1. La2Rh3CuAl4 [P-4m2]: r²SCAN absolute value of the nuclear quadrupole coupling constant of copper 16.1 MHz, highest Cu NQR frequency 8.07 MHz
2. LiSn2Te3 [P-3m1, no. 164], spin-orbit: if heavy: the Boltzmann equation for a metal (on r2SCAN's electron-phonon coupling, with PBEsol's spin-orbit correction) phonon contribution to the electrical resistivity at 300 K 99.86 micro-ohm cm, electrical resistivity due to phonon scattering at 300 K in the direction of highest conductivity (r²SCAN plus any spin-orbit coupling correction) 96.62 micro-ohm cm, ρ_max/ρ_min over directions (r2SCAN, SOC-corrected where applicable) 1.11, electronic mean free path ℓ at T = 300 K from r²SCAN, with any spin–orbit coupling correction included 3.0 nm, electron transport relaxation time τ_tr at 300 K (Drude model, r2SCAN, incl. any SOC correction) 5.0 fs, r2SCAN square-wire resistivity ρ (w = 8 nm, T = 300 K, any SOC correction included) 126.1 micro-ohm cm